BePd₃ (P4/mmm) | r²SCAN | cell volume (4 atoms) 52.04 Å³ | volume per atom 13.01 Å³